Ta2Ge in I4/mcm
functional: r2SCAN meta-GGA
cell volume: 200.8 Å³
number of formula units Z: 4

Mo6Cr2CN in Fm-3m
functional: r2SCAN meta-GGA
conventional cell volume: 553.6 Å³
number of formula units Z: 4

RhSn4 in P4/mmm
functional: r2SCAN meta-GGA
unit cell volume: 120.6 Å³
number of atoms in the cell: 5

Mg3CdHg2Se2Te4 in P1
functional: PET-OMat-S (machine-learned potential)
unit cell volume (Z = 1): 395.9 Å³
volume per atom: 32.99 Å³

Ta3Nb2Re in Cmmm
functional: r2SCAN meta-GGA
volume of the unit cell (Z = 4): 415.0 Å³

VCr2Mn in Immm
functional: r2SCAN meta-GGA
unit cell volume (8 atoms): 105.5 Å³
volume per atom: 13.19 Å³

SOCl2 (thionyl dichloride) in P2_1/m
functional: PBEsol+D3
remark: doubtful: it relaxed to a cell whose proportions differ from the given one's by over 8%
unit-cell volume (8 atoms): 179.6 Å³
volume per atom: 22.45 Å³

C14 Laves phase TiFe2 in P63/mmc
functional: SevenNet-l3i5 (machine-learned potential)
cell volume V (Z = 4): 150.2 Å³